Computed values

With PET-MAD-S 1.6 (machine-learned potential), we obtain for chalcopyrite silver gallium telluride a lowest optical phonon at the zone centre (negative if imaginary) of 33.87 cm⁻¹.